First-principles data

crystal; symmetry; functional; result
Cl3InPb; R-3; r2SCAN+rVV10; "Pb 6s electron count per atom (filled states) 2.0; VBM-referenced center of mass of the occupied Pb 6s partial DOS -7.09 eV; Pb 6p electron count per atom (filled states) 1.2; In 5s electron count per atom (filled states) 1.8; VBM-referenced center of mass of the occupied In 5s partial DOS -2.27 eV; In 5p electron count per atom (filled states) 0.9"
As2BaCuMg; I-4m2; r2SCAN meta-GGA; "shear modulus G 23.5 GPa; Young modulus 61.2 GPa; ν 0.30; D_calc 5.40 g/cm^3; bulk modulus of elasticity 50.1 GPa; elastic anisotropy (universal index) 1.3"
In2Mg9Zn; P4/mmm; r2SCAN meta-GGA; volume per atom 21.4 Å³/atom
SbZr; P6_3/mmc; r2SCAN+rVV10; "reflectance trough wavelength 410 nm; dip reflectivity R_dip 42 %"